AgCd2TlS4 [#121]; HSE06 hybrid DFT; cell volume V (16 atoms): 410.4 Å³
LuPa9 [#129]; DFT (PBEsol); volume of the unit cell (20 atoms): 477.6 Å³
Ge2N3H [Cmc21]; r2SCAN meta-GGA; volume of the unit cell: 277.4 Å³; number of formula units Z: 4
NaPF6 [P6322]; r²SCAN+rVV10; conventional cell volume: 721.0 Å³; number of formula units Z: 6
ordered Ca0.5Sr0.5TiO3 [#225]; r2SCAN meta-GGA; volume of the conventional unit cell (40 atoms): 469.7 Å³
CdSn3S3Te [#160]; DFT (PBEsol); unit cell volume (hexagonal axes, 24 atoms): 726.9 Å³
Pb3(B3O7)(NO3) [#62]; HSE06 hybrid DFT; cell volume: 951.3 Å³; number of formula units Z: 4
TaTi2Si2C5 [#156]; MACE-MPA-0 (machine-learned potential); cell volume (10 atoms): 122.5 Å³
LiCaScF6 [#143]; HSE06 hybrid DFT; volume of the conventional unit cell (Z = 1): 96.24 Å³
La3RuIn [#2]; r2SCAN meta-GGA; conventional cell volume (Z = 2): 293.7 Å³; volume per atom: 29.37 Å³
SrCa2P2 [#164]; r²SCANh; cell volume: 143.2 Å³; number of atoms in the cell: 5; volume per atom: 28.64 Å³
gallium(III) telluride [#11]; vdW-DF; unit cell volume (10 atoms): 354.2 Å³